Ba2CuSi2O7 in P-421m by DFT (r2SCAN) → root-mean-square displacement of Ba along one axis at 0 K 0.038 Å, root-mean-square displacement of Cu along one axis at 0 K 0.044 Å, root-mean-square displacement of Si along one axis at 0 K 0.042 Å, root-mean-square displacement of O along one axis at 0 K 0.061 Å